First-principles data

## orthorhombic BeVF4 in Cmcm
r2SCAN+U results
energy above the convex hull: 33 meV per atom
ρ: 3.29 g/cm3

## cubic TiNbMoIr in F-43m
DFT (r2SCAN) results
average Ti Bader charge: 1.41 e
average Nb Bader charge: 1.09 e
average Mo Bader charge: -0.42 e
average Ir Bader charge: -2.08 e

## cubic Ti4N3 in Pm-3m, neutral N vacancy
DFT (r2SCAN) results
net moment change per monovacancy (ΔM_vac): -5.8 μ_B

## monoclinic Hf3Ni2Si4 in C2/m
DFT (r2SCAN) results
intensity reflection coefficient at 450 nm: 47 %
intensity reflection coefficient at 550 nm: 50 %
intensity reflection coefficient at 633 nm: 51 %
intensity reflection coefficient at 650 nm: 52 %